Crystal & Space group & Case & Functional & Remark & Result \\
\hline
anatase titania & - & diffusion of interstitial aluminum, +3 charge state & DFT-HSE06 & - & migration barrier (in all three dimensions) 1.11 eV \\
HfPdNiAl & P63mc & - & r²SCAN+rVV10 & - & density of states within about 0.2 eV of the Fermi level 0.551 states/eV per atom \\
orthorhombic InBaGe2 & Pnma & - & DFT-r2SCAN & - & resistivity times mean free path along worst axis 133 ×10⁻¹⁶ Ω m² \\
NaPt3O4 & Pm-3n & - & DFT-r2SCAN & metallic, and in good metals electrons carry most of the heat & bulk over shear modulus 3.03; longitudinal sound speed 5.13 km/s; transverse sound speed 2.45 km/s; mean sound speed 2.76 km/s; Debye temperature 363 K; minimum lattice thermal conductivity 1.1 W/(m K) \\
SrCa(OH)2Cl2 & P3m1 & - & r²SCAN shifted to the HSE06 gap & - & refractive index at long wavelengths 1.65; electronic permittivity 2.73; refractive index at 589 nm 1.67; birefringence at long wavelengths 0.006; birefringence at 589 nm 0.008; Abbe number 52 \\
Zr6VTe2 & P-62m & - & DFT-r2SCAN & - & sizes of spin moments (with spin-orbit coupling, V) 1.45 μB \\
hexagonal Pt2Ir3La & P6/mmm & - & DFT-r2SCAN & - & elastic constant (C11) 328 GPa; elastic constant (C12) 172 GPa; elastic constant (C13) 150 GPa; elastic constant (C33) 441 GPa; elastic constant (C44) 105 GPa \\
KTi2Cl6 & C2/m & - & r²SCAN+U+rVV10 & - & Curie Weiss temperature 486 K \\
tetragonal ordered Ba1.5Sr0.5CaMoO6 & P-4m2 & - & r²SCAN + spin-orbit coupling & - & valence spin splitting 0.00 meV; conduction spin splitting 0.00 meV \\
orthorhombic In2ZnCa3 & Cmmm & - & DFT-r2SCAN & - & elastic constant (C44) 38.8 GPa; elastic constant (C55) 39.6 GPa; elastic constant (C66) 4.7 GPa \\
cubic Pd2MgY & Fm-3m & - & DFT-r2SCAN & - & unscreened plasma energy of free electrons 6.30 eV; lowest plasmon 11.34 eV; plasmonic quality −ε1/ε2 at 633 nm 0.98; sunlight absorbed by an opaque piece 28 %; daylight through a 10 nm film 53 %; mean interband ε2 from 800 to 2500 nm 22 \\
YNiB4 & Cmmm & - & DFT-r2SCAN & - & unscreened plasma energy of free electrons 3.60 eV; least unscreened plasma energy over polarisations 3.03 eV; lowest plasmon 19.08 eV; sunlight absorbed by an opaque piece 53 %; daylight through a 10 nm film 35 %; width of hyperbolic range 0.00 eV \\
LaNbCo4 & F-43m & - & DFT-HSE06 & doubtful: it includes the strain energy of another functional's geometry & energy of formation 0.68 eV per atom \\
monoclinic YPbF5 & C2/c & - & DFT-HSE06 & - & calculated least direct gap 6.77 eV; calculated band gap with spin-orbit coupling 6.06 eV; calculated least direct gap with spin-orbit coupling 6.27 eV \\
trigonal CuPd2Sc3 & P-3m1 & - & DFT-r2SCAN & - & resistivity times mean free path along worst axis 10.6 ×10⁻¹⁶ Ω m² \\
Zr6CoSn2 & P-62m & - & DFT-r2SCAN & - & energy of formation -0.45 eV per atom \\